Computed values

| Compound | Symmetry | Method | Result |
|---|---|---|---|
| ordered KSn₀.₅Ge₀.₅F₃ | R3, #146 | rev-vdW-DF2 | density 3.31 g/cm³; energy above competing phases 39 meV/atom |
| lead(IV) sulfide (PbS₂) | I4/mcm, #140 | r2SCAN+rVV10 | density 6.42 g/cm³; energy above competing phases 27 meV/atom; cohesive energy 3.51 eV/atom |
| Ba₂LuNbO₆ | Fm3̄m, #225 | DFT (r2SCAN) | density 7.16 g/cm³; energy above competing phases -83 meV/atom; cohesive energy 6.57 eV/atom |
| rock-salt SnAs | Fm-3m | DFT (r2SCAN) | density 6.76 g/cm³; cohesive energy 3.09 eV/atom; states at Fermi level 0.316 per eV per atom |